First-principles data

PET-OMAD-S (machine-learned potential) run on GaInAsSb (#25) (remark: without LO-TO splitting) finished: highest phonon wavenumber at q = 0 (without LO–TO splitting) = 219 cm-1
r2SCAN meta-GGA run on NaCu4Sb2 (#166) finished: modulus of the antimony nuclear quadrupole coupling e²Qq/h = 57.3 MHz, highest Sb NQR frequency = 17.2 MHz